| Crystal | Symmetry | Method | Calculated band gap [eV] |
|---|---|---|---|
| trigonal Al₂In₄As₃Sb₃ | No. 156 | HISS+SOC | 0.0 |
| Hf3Ag2AuZn6 | Immm | DFT-r2SCAN | 0.0 |